First-principles data

1. Ba3CaNp2O9 (barium calcium neptunium oxide) (space group C2, #5): r2SCAN+U Ba 5p PDOS per atom integrated over occupied states 5.9, band center ε_5p − E_VBM of occupied Ba states -12.32 eV, Np 6d PDOS per atom integrated over occupied states 1.6, band center ε_6d − E_VBM of occupied Np states -4.02 eV, Np 5f PDOS per atom integrated over occupied states 3.6, band center ε_5f − E_VBM of occupied Np states -1.76 eV
2. Fe-Co-Pd-Pt compound FeCoPdPt (space group I-4m2, #119): r2SCAN Pt 5d PDOS per atom integrated over occupied states 9.1, centroid of the occupied Pt 5d PDOS (EF = 0) -3.68 eV
3. Sc-Co-Ga compound ScCoGa2 (space group Cmcm, #63): r2SCAN Sc 3d PDOS per atom integrated over occupied states 1.8, centroid of the occupied Sc 3d PDOS (EF = 0) -1.98 eV, Co 3d PDOS per atom integrated over occupied states 8.0, centroid of the occupied Co 3d PDOS (EF = 0) -1.39 eV, Ga 4s PDOS per atom integrated over occupied states 1.1, centroid of the occupied Ga 4s PDOS (EF = 0) -6.76 eV
4. Rb2NbSe3 (rubidium niobium selenide) (space group P-1, #2): r2SCAN+rVV10 Rb 4p PDOS per atom integrated over occupied states 6.0, band center ε_4p − E_VBM of occupied Rb states -11.26 eV, Nb 4d PDOS per atom integrated over occupied states 4.0, Se 4p PDOS per atom integrated over occupied states 4.7, band center ε_4p − E_VBM of occupied Se states -2.51 eV
5. C10H6N2O4S2 (space group P2_1/c, #14): r2SCAN+rVV10 N 2p PDOS per atom integrated over occupied states 2.9, band center ε_2p − E_VBM of occupied N states -5.39 eV, S 3p PDOS per atom integrated over occupied states 3.7, band center ε_3p − E_VBM of occupied S states -4.26 eV
6. YTe2Se (space group Cmcm): r2SCAN+rVV10 Y 4d PDOS per atom integrated over occupied states 1.8, Te 5s PDOS per atom integrated over occupied states 1.9, centroid of the occupied Te 5s PDOS (EF = 0) -11.54 eV, Te 5p PDOS per atom integrated over occupied states 4.1, centroid of the occupied Te 5p PDOS (EF = 0) -3.36 eV, Se 4p PDOS per atom integrated over occupied states 4.7
7. Pd-Cu-Bi compound Pd12CuBi3 (space group P4/mmm, #123): r2SCAN Bi 6p PDOS per atom integrated over occupied states 2.9, centroid of the occupied Bi 6p PDOS (EF = 0) -4.59 eV
8. LaMn2Ge2 (lanthanum manganese germanide) (space group I4/mmm, #139): r2SCAN La 5d PDOS per atom integrated over occupied states 2.2, centroid of the occupied La 5d PDOS (EF = 0) -2.69 eV, La 4f PDOS per atom integrated over occupied states 0.2, centroid of the occupied La 4f PDOS (EF = 0) -1.73 eV, Mn 3d PDOS per atom integrated over occupied states 5.6, centroid of the occupied Mn 3d PDOS (EF = 0) -3.22 eV
9. La-Cu-Zn compound LaCu6Zn6 (space group Immm, #71): r2SCAN Zn 3d PDOS per atom integrated over occupied states 10, centroid of the occupied Zn 3d PDOS (EF = 0) -7.53 eV
10. IrSe2 (space group Pnma): r2SCAN Ir 5d PDOS per atom integrated over occupied states 7.7, band center ε_5d − E_VBM of occupied Ir states -3.36 eV, Se 4p PDOS per atom integrated over occupied states 4.2, band center ε_4p − E_VBM of occupied Se states -4.34 eV
11. MgAgIn (space group P-62m): r2SCAN Ag 4d PDOS per atom integrated over occupied states 9.8, centroid of the occupied Ag 4d PDOS (EF = 0) -5.55 eV, In 5s PDOS per atom integrated over occupied states 1.5, centroid of the occupied In 5s PDOS (EF = 0) -5.61 eV, In 5p PDOS per atom integrated over occupied states 2.8, centroid of the occupied In 5p PDOS (EF = 0) -3.14 eV
12. LaHP2O7·3H2O (space group Aea2, #41): r2SCAN+rVV10 P 3p PDOS per atom integrated over occupied states 1.1, band center ε_3p − E_VBM of occupied P states -5.10 eV, O 2p PDOS per atom integrated over occupied states 5.0, band center ε_2p − E_VBM of occupied O states -2.83 eV
13. Mg2(PO4)Cl (space group Pna2_1, #33): r2SCAN P 3p PDOS per atom integrated over occupied states 1.0, band center ε_3p − E_VBM of occupied P states -5.07 eV, O 2p PDOS per atom integrated over occupied states 5.2, band center ε_2p − E_VBM of occupied O states -2.80 eV, Cl 3p PDOS per atom integrated over occupied states 5.8, band center ε_3p − E_VBM of occupied Cl states -1.11 eV
14. BaGaH5 (barium gallium hydride) (space group P2_1, #4): r2SCAN Ba 5p PDOS per atom integrated over occupied states 6.0, band center ε_5p − E_VBM of occupied Ba states -11.61 eV, Ga 4s PDOS per atom integrated over occupied states 0.9, band center ε_4s − E_VBM of occupied Ga states -6.46 eV, Ga 4p PDOS per atom integrated over occupied states 2.1, band center ε_4p − E_VBM of occupied Ga states -2.11 eV
15. Sr2CaInN (strontium calcium indium nitride) (space group P4/mmm, #123): r2SCAN+rVV10 In 5s PDOS per atom integrated over occupied states 1.6, centroid of the occupied In 5s PDOS (EF = 0) -4.99 eV, In 5p PDOS per atom integrated over occupied states 3.1, centroid of the occupied In 5p PDOS (EF = 0) -0.75 eV, N 2p PDOS per atom integrated over occupied states 4.9, centroid of the occupied N 2p PDOS (EF = 0) -1.23 eV
16. La4AgN (space group Pmmn): r2SCAN La 5d PDOS per atom integrated over occupied states 2.0, centroid of the occupied La 5d PDOS (EF = 0) -1.30 eV, La 4f PDOS per atom integrated over occupied states 0.1, centroid of the occupied La 4f PDOS (EF = 0) -1.90 eV, Ag 4d PDOS per atom integrated over occupied states 9.7, centroid of the occupied Ag 4d PDOS (EF = 0) -5.03 eV
17. Ni12CuGe3 (nickel copper germanide) (space group P4/mmm, #123): r2SCAN Ni 3d PDOS per atom integrated over occupied states 8.9, centroid of the occupied Ni 3d PDOS (EF = 0) -2.03 eV, Cu 3d PDOS per atom integrated over occupied states 9.7, centroid of the occupied Cu 3d PDOS (EF = 0) -2.93 eV, Ge 4s PDOS per atom integrated over occupied states 1.5, centroid of the occupied Ge 4s PDOS (EF = 0) -9.85 eV
18. Zr-Cu-Ga compound ZrCu7Ga5 (space group Imm2, #44): r2SCAN Ga 4p PDOS per atom integrated over occupied states 2.5, centroid of the occupied Ga 4p PDOS (EF = 0) -3.91 eV
19. Nb-V-Sn compound Nb3V3Sn2 (space group Pmm2, #25): r2SCAN Sn 5p PDOS per atom integrated over occupied states 3.0, centroid of the occupied Sn 5p PDOS (EF = 0) -3.30 eV
20. La2Pd3ZnSi4 (lanthanum palladium zinc silicide) (space group P-4m2, #115): r2SCAN Zn 3d PDOS per atom integrated over occupied states 9.9, centroid of the occupied Zn 3d PDOS (EF = 0) -7.56 eV, Si 3p PDOS per atom integrated over occupied states 3.0, centroid of the occupied Si 3p PDOS (EF = 0) -3.19 eV
21. Ti2PdPtSn2 (space group Pm): r2SCAN Ti 3d PDOS per atom integrated over occupied states 2.8, band center ε_3d − E_VBM of occupied Ti states -1.63 eV, Pd 4d PDOS per atom integrated over occupied states 9.2, band center ε_4d − E_VBM of occupied Pd states -3.94 eV, Pt 5d PDOS per atom integrated over occupied states 8.9, band center ε_5d − E_VBM of occupied Pt states -4.07 eV
22. Zr4O (zirconium oxide) (space group Cmce, #64): r2SCAN Zr 4d PDOS per atom integrated over occupied states 2.9, centroid of the occupied Zr 4d PDOS (EF = 0) -1.55 eV, O 2p PDOS per atom integrated over occupied states 4.8, centroid of the occupied O 2p PDOS (EF = 0) -7.08 eV
23. ScZrTi2N4 (scandium zirconium titanium nitride) (space group P2/m, #10): r2SCAN N 2p PDOS per atom integrated over occupied states 4.2, centroid of the occupied N 2p PDOS (EF = 0) -5.07 eV
24. K2AgAs (potassium silver arsenide) (space group Cmcm, #63): r2SCAN+rVV10 As 4p PDOS per atom integrated over occupied states 4.6, band center ε_4p − E_VBM of occupied As states -1.02 eV